{"formula": "In9 La2 Y1", "sg": "P4/mmm", "xc": "DFT-r2SCAN", "average QTAIM atomic volume of La [Å³]": 23.6, "average QTAIM atomic volume of Y [Å³]": 17.6, "average QTAIM atomic volume of In [Å³]": 27.8}
{"formula": "Ce1 Li2 Sc2 Se6", "sg": "C2/m", "xc": "DFT-r2SCAN", "number of electrons in occupied 5d states per Ce atom": 2.2, "number of electrons in occupied 4f states per Ce atom": 1.0, "barycentre of the filled part of the Ce 4f band referenced to the valence band edge E_v [eV]": -0.70, "number of electrons in occupied 3d states per Sc atom": 1.6, "number of electrons in occupied 4p states per Se atom": 4.7, "barycentre of the filled part of the Se 4p band referenced to the valence band edge E_v [eV]": -1.73}
{"formula": "F1 Fr2 I1", "sg": "P4/nmm", "xc": "r²SCAN+rVV10 shifted to the HSE06 gap", "ordinary index n_o at 589 nm (E ⊥ c)": 1.74, "refractive index n in the crystallographic c direction at λ = 589 nm": 1.73}
{"formula": "Ac3PuO7", "sg": "Cmcm", "xc": "r²SCAN+U", "saturation magnetisation μ_0M_s [T]": 0.18}
{"formula": "Br7 Ca2 Cs1 Rb2", "sg": "I4/mmm", "xc": "r²SCAN+rVV10", "distance to the convex hull [meV per atom]": 19, "crystal binding energy relative to isolated atoms [eV per atom]": 3.61, "density [g/cc]": 3.51}
{"formula": "spinel Y2MgSe4", "case": "iron atom occupying a magnesium lattice site (Fe_Mg), in the growth limit that most favours this defect", "xc": "r²SCAN+rVV10 with HSE06 band edges", "defect formation energy with E_F halfway between the VBM and CBM [eV]": 0.56}
{"formula": "LiSm2MnS5", "sg": "Cmc21", "xc": "DFT-r2SCAN", "m*_DOS (electrons) [m_0]": 0.76, "effective DOS N_c (T = 300 K) [cm^-3]": 1.7e+19, "energy distance to the next-lowest conduction band with the same spin orientation [eV]": 0.69, "effective mass (holes) [m_0]": 1.7, "m_h* (DOS) [m_0]": 1.8, "300 K effective density of valence-band states N_V [cm^-3]": 6.3e+19}
{"formula": "Ca1 La1 O6 Sb1 Sr1", "sg": "Pc", "case": "electron carriers", "xc": "r²SCAN with spin–orbit coupling", "absolute Seebeck coefficient S(T = 600 K) at doping level N = 1e+18 cm⁻³ [uV/K]": -532, "absolute Seebeck coefficient S(T = 600 K) at doping level N = 1e+19 cm⁻³ [uV/K]": -336, "absolute Seebeck coefficient S(T = 600 K) at doping level N = 1e+20 cm⁻³ [uV/K]": -158, "absolute Seebeck coefficient S(T = 600 K) at doping level N = 1e+21 cm⁻³ [uV/K]": -63}
{"formula": "As3 Ga5 In1 P3", "sg": "Pmm2", "xc": "DFT-r2SCAN", "cell parameter a [Å]": 3.980, "lattice parameter b [Å]": 11.96, "c-axis lattice parameter [Å]": 5.636}
{"formula": "Co1 Cu2 O3", "sg": "Pmmn", "xc": "r²SCAN+U", "number of electrons in occupied 3d states per Cu atom": 9.3, "barycentre of the filled part of the Cu 3d band referenced to the valence band edge E_v [eV]": -2.43, "number of electrons in occupied 3d states per Co atom": 7.2, "barycentre of the filled part of the Co 3d band referenced to the valence band edge E_v [eV]": -3.20, "number of electrons in occupied 2p states per O atom": 5.2, "barycentre of the filled part of the O 2p band referenced to the valence band edge E_v [eV]": -4.11}
{"formula": "Cl1 La1 Nb2 O7 Rb2", "sg": "P4/mmm", "xc": "r²SCAN shifted to the HSE06 gap", "refractive index extrapolated to infinite wavelength": 1.94, "high-frequency dielectric constant ε_∞": 3.74, "refractive index at a wavelength of 589 nm": 1.98, "birefringence in the long-wavelength limit": 0.031, "birefringence value (Δn) at λ = 589 nm": 0.025, "Abbe's number": 29}
{"formula": "Am1 La1 Li1 O6 Sb1", "sg": "P-1", "xc": "DFT-HSE06", "theoretical bandgap [eV]": 3.16}